Au6LaPd6 [Immm] by r2SCAN → E_f -0.34 eV/atom
Cs4CdBi2 [R-3m] by r2SCAN+rVV10 → K/G 2.75, speed of sound (longitudinal) 1.87 km/s, transverse acoustic velocity 0.92 km/s, Debye velocity 1.04 km/s, Debye temperature T_D 80 K, minimal lattice thermal conductivity (k_min) 0.14 W m-1 K-1
La3Ga5NbO14 [C2] by r2SCAN and HSE06 → ion-clamped dielectric constant 3.82, real part of the refractive index 1.95, birefringence magnitude 0.064, sub-bandgap reflectance 0.104, electronic polarizability 35.3 Å³ per formula unit, highest polar LO phonon frequency 746 cm-1
amorphous AsSbSe (atomic ratio As:Sb:Se = 18:24:58) by r2SCAN+rVV10 (remark: a learned potential made the glass) → material density 4.871 g/cc, E 16.668 GPa, ⟨CN⟩ 2.507, average nearest-neighbor bond length 2.557 Å, ΔE_f -0.120 eV/atom
δ-tungstic oxide, n-type conduction by HSE06 + SOC → Seebeck coefficient (1e+18 cm⁻³ doping, 600 K) -621 μV K⁻¹, Seebeck coefficient (1e+19 cm⁻³ doping, 600 K) -422 μV K⁻¹, Seebeck coefficient (1e+20 cm⁻³ doping, 600 K) -225 μV K⁻¹, Seebeck coefficient (1e+21 cm⁻³ doping, 600 K) -58 μV K⁻¹
As4GeHg2Si [I-4], Al-on-Si substitution (Al_Si) by r2SCAN+rVV10 with HSE06 band edges → (1−/0) CTL above the VBM 0.04 eV, (1−/0) CTL below the CBM 0.05 eV
InMgPSe [R3m] by r2SCAN+rVV10 → D_calc 3.99 g/cc, energy above the convex hull of competing phases 68 meV per atom, cohesion energy 3.52 eV/atom
W2SnS3Se3 [Cm], +1.6% biaxial strain in the (001) plane, other dimensions held by rVV10 (remark: without LO-TO splitting) → highest optical phonon frequency at Γ 356 cm-1
CdSSe (Se fraction 0.4375)/HgMgS (Hg fraction 0.6875), coherently strained to (001)-oriented InP by HSE06 + SOC → conduction-band edge of Hg0.6875Mg0.3125S above that of CdS0.5625Se0.4375 -0.401 eV, valence-band edge of CdS0.5625Se0.4375 above that of Hg0.6875Mg0.3125S 0.004 eV, calculated band gap of CdS0.5625Se0.4375 1.697 eV, calculated band gap of Hg0.6875Mg0.3125S 1.300 eV
Pd5SbSn [P4/mmm] by r2SCAN → bare intraband plasma frequency ħω_p 4.41 eV, minimum unscreened plasma energy over polarizations 4.19 eV, −ε′/ε″ (633 nm) 0.63, solar absorptance at zero transmittance 36 %, daylight transmission at 10 nm thickness 27 %, energy width ΔE of the hyperbolic window 0.00 eV
Na4Br3F [Pm-3m] by SCAN+rVV10 → harmonic average of the effective mass of holes over crystal directions 1.272 m0
AlCu3Ho3Si2 [Pnma] by r2SCAN → E_f -0.63 eV/atom